Simulation summary

LiTl2CdBr5 (#36) was studied in r2SCAN+rVV10, where its E_hull equals 18 meV atom⁻¹, its E_coh per atom equals 2.83 eV/atom, its ρ equals 5.80 g cm⁻³ and its formation energy E_f calculated with spin–orbit coupling (SOC) equals -1.114 eV/atom.
Within DFT (r2SCAN), HgAlIO6 (#163) is found to have an E_hull of 0.0 meV atom⁻¹, an E_coh per atom of 3.65 eV/atom, a ρ of 6.84 g cm⁻³ and a formation energy E_f calculated with spin–orbit coupling (SOC) of -1.146 eV/atom.
CuMnAu2O6 (#15) was studied in r2SCAN+U, where its E_hull equals 133 meV atom⁻¹, its ρ equals 8.78 g cm⁻³ and its formation energy E_f calculated with spin–orbit coupling (SOC) equals -0.717 eV/atom.
KPuVCl6 (#163) was studied in r2SCAN+U+rVV10, where its E_hull equals 53 meV atom⁻¹, its ρ equals 3.47 g cm⁻³ and its formation energy E_f calculated with spin–orbit coupling (SOC) equals -2.077 eV/atom.
Within DFT (r2SCAN), Ru2Ge3 (P-4c2) is found to have an E_hull of 6 meV atom⁻¹, an E_coh per atom of 5.17 eV/atom and a ρ of 9.14 g cm⁻³. As measured, Ru2Ge3 (orthorhombic, Pbcn) has a density of 9.23 g/cm³.
Within r2SCAN+U+rVV10, CsCuCoBr5 (#2) is found to have an E_hull of 46 meV atom⁻¹ and a ρ of 4.63 g cm⁻³.
RbBaF6 (#200) was studied in DFT (r2SCAN), where its E_hull equals 0.0 meV atom⁻¹, its E_coh per atom equals 3.37 eV/atom and its ρ equals 4.14 g cm⁻³.
LiCuSbO4 (Imma) was studied in r2SCAN+U, where its E_hull equals 26 meV atom⁻¹, its ρ equals 5.34 g cm⁻³ and its formation energy E_f calculated with spin–orbit coupling (SOC) equals -1.588 eV/atom.
Within DFT (r2SCAN), NaAg2PO4 (#121) is found to have an E_hull of 32 meV atom⁻¹, an E_coh per atom of 4.28 eV/atom and a ρ of 5.21 g cm⁻³.
Within r2SCAN+rVV10, Na2CaCdSb2 (#26) is found to have an E_hull of 0.0 meV atom⁻¹, an E_coh per atom of 2.64 eV/atom, a ρ of 4.45 g cm⁻³ and a formation energy E_f calculated with spin–orbit coupling (SOC) of -0.740 eV/atom.
Within r2SCAN+U, CeAgMnF6 (#163) is found to have an E_hull of 151 meV atom⁻¹ and a ρ of 4.86 g cm⁻³.
AgGeCl3 (R3c) was studied in r2SCAN+rVV10, where its E_hull equals 60 meV atom⁻¹, its E_coh per atom equals 3.04 eV/atom and its ρ equals 3.59 g cm⁻³.